Computed values

At the r2SCAN level, rhombohedral RbK₄AuBi₂ (R-3m) (remark: doubtful) shows a mean electronic relative permittivity of 7.009 and a long-wavelength refractive index (mean over directions) of 2.647.
At the PBEsol level, MgO (P42/mnm) shows a mean electronic relative permittivity of 2.995, a long-wavelength refractive index (mean over directions) of 1.731 and a birefringence (extraordinary less ordinary index) of -0.017. When MgO (Fm-3m) is measured, the electronic permittivity is 3.01 (single crystal, two-oscillator Lorentz fit, IR reflectance dispersion analysis) and the refractive index is 1.71 (at about 1-5 um).